Computed values

compound  symmetry  system  functional  result
Rb₂CdPb  Cmcm  -  r2SCAN shifted to the HSE06 gap with spin–orbit coupling  refractive index at long wavelengths 3.52; electronic permittivity 12.4; refractive index at 589 nm 3.09; birefringence at long wavelengths 0.752; birefringence at 589 nm 1.470; onset of direct absorption at 1 per μm 0.72 eV
RbSn₂CN₃H₆Br₆  R3  -  r2SCAN+rVV10  density 3.42 g/cm³; energy above competing phases 36 meV/atom; cohesive energy 3.48 eV/atom
As₂O₅  P4₁2₁2  -  r²SCAN  nearest neighbours (As–O) 1.68 Å
NbPtCu₄  F4̄3m  +1.6% biaxial strain in the (110) plane, other dimensions held  HSE06  density of states within about 0.2 eV of the Fermi level 0.430 states/eV per atom; energy relative to the unstrained cell 8.639 meV/atom; mean in-plane stress, positive in tension 6.379 GPa